First-principles data

Within r2SCAN+U shifted to the HSE06 gap, Tl3SnV2F9 (P-3m1, #164) is found to have a computed absorption threshold measured from the band-gap energy of 0.04 eV, a direct absorption onset at α = 10 μm⁻¹ of 4.51 eV, an α at 589 nm (direct transitions only) of 1.1 per μm and an ideal solar cell efficiency η (thickness L = 0.5 μm, direct absorption) of 18.6 %.

Within r2SCAN shifted to the HSE06 gap, Ag2CrV2S6 (C2/m) is found to have a computed absorption threshold measured from the band-gap energy of 0.26 eV, a direct absorption onset at α = 10 μm⁻¹ of 1.20 eV and an ideal solar cell efficiency η (thickness L = 0.5 μm, direct absorption) of 20.9 %.

Within r2SCAN shifted to the HSE06 gap, CuPaS3 (Cmcm, #63) is found to have a computed absorption threshold measured from the band-gap energy of 0.20 eV, a direct absorption onset at α = 10 μm⁻¹ of 1.91 eV, an α at 589 nm (direct transitions only) of 25 per μm and an ideal solar cell efficiency η (thickness L = 0.5 μm, direct absorption) of 24.4 %.

C16H18Cs2N4O12V2 (P-1, #2) was studied in r2SCAN+rVV10 shifted to the HSE06 gap, where its computed absorption threshold measured from the band-gap energy equals 0.18 eV, its direct absorption onset at α = 10 μm⁻¹ equals 2.66 eV, its α at 589 nm (direct transitions only) equals 0.00 per μm and its ideal solar cell efficiency η (thickness L = 0.5 μm, direct absorption) equals 9.1 %.

Zn3TeS2 (Cc, #9) was studied in r2SCAN shifted to the HSE06 gap, where its computed absorption threshold measured from the band-gap energy equals 0.15 eV, its direct absorption onset at α = 10 μm⁻¹ equals 3.85 eV, its α at 589 nm (direct transitions only) equals 0.00 per μm and its ideal solar cell efficiency η (thickness L = 0.5 μm, direct absorption) equals 8.5 %.

Within r2SCAN+rVV10 shifted to the HSE06 gap, EuYbH2I2 (P4mm) is found to have a computed absorption threshold measured from the band-gap energy of 0.59 eV, a direct absorption onset at α = 10 μm⁻¹ of 3.19 eV, an α at 589 nm (direct transitions only) of 0.00 per μm and an ideal solar cell efficiency η (thickness L = 0.5 μm, direct absorption) of 9.6 %.

Sr5NpN5 (C2, #5) was studied in r2SCAN shifted to the HSE06 gap, where its computed absorption threshold measured from the band-gap energy equals 0.04 eV, its direct absorption onset at α = 10 μm⁻¹ equals 1.64 eV, its α at 589 nm (direct transitions only) equals 6.1 per μm and its ideal solar cell efficiency η (thickness L = 0.5 μm, direct absorption) equals 30.1 %.

Within r2SCAN+rVV10 shifted to the HSE06 gap, C12H10Br3N3O2 (P-1, #2) is found to have a computed absorption threshold measured from the band-gap energy of 0.06 eV, a direct absorption onset at α = 10 μm⁻¹ of 2.03 eV and an ideal solar cell efficiency η (thickness L = 0.5 μm, direct absorption) of 19.8 %.

double perovskite Sr2NiIrO6 (P21/c, #14) was studied in r2SCAN+U shifted to the HSE06 gap, where its computed absorption threshold measured from the band-gap energy equals 0.03 eV, its direct absorption onset at α = 10 μm⁻¹ equals 2.30 eV, its α at 589 nm (direct transitions only) equals 4.8 per μm and its ideal solar cell efficiency η (thickness L = 0.5 μm, direct absorption) equals 21.8 %.

Within r2SCAN+rVV10 shifted to the HSE06 gap, CdSn2S3 (Imm2) is found to have a computed absorption threshold measured from the band-gap energy of 0.55 eV, a direct absorption onset at α = 10 μm⁻¹ of 2.23 eV, an α at 589 nm (direct transitions only) of 7.7 per μm and an ideal solar cell efficiency η (thickness L = 0.5 μm, direct absorption) of 16.5 %.

Pb5SnSe6 (C2/m) was studied in r2SCAN+rVV10 shifted to the HSE06 gap, where its computed absorption threshold measured from the band-gap energy equals 0.20 eV, its direct absorption onset at α = 10 μm⁻¹ equals 1.54 eV, its α at 589 nm (direct transitions only) equals 31 per μm and its ideal solar cell efficiency η (thickness L = 0.5 μm, direct absorption) equals 11.0 %.

Within r2SCAN+rVV10 shifted to the HSE06 gap, C20H14N6PdS4 (P-1, #2) is found to have a computed absorption threshold measured from the band-gap energy of 0.12 eV, a direct absorption onset at α = 10 μm⁻¹ of 1.24 eV, an α at 589 nm (direct transitions only) of 0.70 per μm and an ideal solar cell efficiency η (thickness L = 0.5 μm, direct absorption) of 12.1 %.